[DFT-r2SCAN] cubic ZnRhRuGe (space group F-43m, No. 216): CIELAB lightness L* = 75, redness (a*) = -4, b* value = -1, CIE 1976 a,b chroma = 4
[DFT-r2SCAN] beta-Sn4Ir: CIELAB lightness L* = 81, redness (a*) = 0.00, b* value = -1, CIE 1976 a,b chroma = 1
[DFT-r2SCAN] orthorhombic NiLaSi3 (space group Cmmm, No. 65): CIELAB lightness L* = 77, redness (a*) = 0.00, b* value = 6, CIE 1976 a,b chroma = 6
[DFT-r2SCAN] orthorhombic In3Mg4 (space group Immm, No. 71): CIELAB lightness L* = 94, redness (a*) = -1, b* value = 1, CIE 1976 a,b chroma = 1
[DFT-r2SCAN] cubic BiAuAg (space group F-43m, No. 216): CIELAB lightness L* = 77, redness (a*) = -6, b* value = -12, CIE 1976 a,b chroma = 13
[r2SCAN+rVV10] Ca3Y3ScSe8 (space group R-3m): CIELAB lightness L* = 44, redness (a*) = -1, b* value = -10, CIE 1976 a,b chroma = 10
[DFT-r2SCAN] YCuSi2 (space group P21/m): CIELAB lightness L* = 80, redness (a*) = 0.00, b* value = 4, CIE 1976 a,b chroma = 4
[DFT-r2SCAN] Sc5Ir4Ga (space group P4/mmm): CIELAB lightness L* = 77, redness (a*) = 4, b* value = 14, CIE 1976 a,b chroma = 15
[DFT-r2SCAN] orthorhombic Rh2FeTi3 (space group Cmmm, No. 65): CIELAB lightness L* = 77, redness (a*) = 2, b* value = 5, CIE 1976 a,b chroma = 5
[DFT-r2SCAN] orthorhombic IrRh5Ti2 (space group Amm2, No. 38): CIELAB lightness L* = 84, redness (a*) = -2, b* value = -3, CIE 1976 a,b chroma = 4
[DFT-r2SCAN] tetragonal Al8Au4CaSi (space group P4mm, No. 99): CIELAB lightness L* = 65, redness (a*) = 3, b* value = -17, CIE 1976 a,b chroma = 17
[r2SCAN+rVV10] monoclinic SnIn2CaTe4 (space group P2/m, No. 10): CIELAB lightness L* = 75, redness (a*) = 1, b* value = 2, CIE 1976 a,b chroma = 2